Calculated properties

Tm3Pt4 intermetallic (space group R-3) by r2SCAN with the coupling to phonons -> Sommerfeld coefficient γ in r2SCAN 6.82 mJ/(mol K²)
Pr3Pt8Ga3 intermetallic (space group Immm) by r2SCAN with the coupling to phonons -> Sommerfeld coefficient γ in r2SCAN 33.11 mJ/(mol K²)